First-principles data

When YFe2SiGe (No. 107) is calculated with r2SCAN (remark: doubtful: it relaxed to a cell whose proportions differ from the given one's by over 8%), the volume of the conventional unit cell (10 atoms) is 161.3 Å³.
When Cs6VSiF14 (No. 65) is calculated with PBE+U, the unit cell volume (44 atoms) is 922.7 Å³.
We ran r2SCAN on CaZnS2 (No. 156) and found that its unit cell volume is 87.92 Å³ and its number of formula units Z is 1.
We ran TM on LiZrPt2 (P4/mmm) and found that its unit cell volume is 63.47 Å³ and its number of atoms in the cell is 4.
We ran r2SCAN on Ca2PdSn8 (No. 123) and found that its cell volume is 282.4 Å³ and its number of formula units Z is 1.
We ran PBE+U on Ba6Mn5O15 (R3) and found that its unit cell volume (hexagonal axes, Z = 3) is 1164 Å³.
We ran HSE06 on Cs2K2Na4TeSe3 (No. 6) and found that its cell volume (12 atoms) is 400.9 Å³ and its volume per atom is 33.41 Å³.
We ran r2SCAN on CrIr5 (No. 38) and found that its volume of the unit cell (12 atoms) is 165.3 Å³.